Simulation summary

crystal  symmetry  case  method  remark  result
tetragonal F1 H2 K1 Mg1  P4/mmm  -  r2SCAN shifted to the HSE06 gap  -  energy at which direct absorption first reaches 1 per micrometre 5.68 eV; calculated onset energy in excess of the band gap E_g 1.42 eV; energy at which direct absorption first reaches 10 per micrometre 6.13 eV; optical absorption coefficient for vertical transitions at a wavelength of 589 nm 0.00 per μm; ideal PCE at 0.5 μm absorber thickness (direct transitions only) 0.0 %
trigonal I1 P1 S1  P3m1  -  HSE06+D3  -  crystal density 4.284 g cm⁻³; mean nearest-neighbour distance 2.537 Å; unit-cell edge length a 3.641 Å; lattice constant c 6.412 Å; ⟨d⟩ from the P site to its 3 NNs 2.393 Å
Ba3Te2O9  R-3c  -  DFT-HSE06  -  calculated minimum direct band gap 4.51 eV; calculated E_gap with SO coupling 4.52 eV; calculated minimum direct band gap with spin-orbit coupling 4.52 eV
tetragonal Hf1 In2  P4/mmm  neutral hafnium self-interstitial, 24-atom cell, Hf-rich  r2SCAN+D3(BJ)  -  formation energy E_f 0.57 eV
monoclinic Li1 Mo1 O4 Rb1  Cc  oxygen self-interstitial  r2SCAN with HSE06 band edges  -  donor level (0/+) above E_v 1.14 eV; donor level (0/+) below E_c 5.00 eV; acceptor level (-/0) above E_v 3.79 eV; acceptor level (-/0) below E_c 2.35 eV; double acceptor level (2-/-) above E_v 4.76 eV; double acceptor level (2-/-) below E_c 1.38 eV
orthorhombic Mg1 P1 Pd2  Pnma  -  DFT-r2SCAN  -  calculated E_g 0.00 eV
orthorhombic Cu1 Ge4 Hf2 (101) surface  Cmcm  -  r2SCAN+rVV10  -  surface energy γ 1.77 J/m²
beta-Si3N4  P6_3/m  nitrogen vacancy complexed with oxygen replacing nitrogen  PBE0  the host may rearrange around O_N–v_N(-3); the host may rearrange around O_N(-1)  pair binding energy (O_{N}^- + V_{N}^2- -> (O_{N}-V_{N})^3-, positive means attraction) 1.01 eV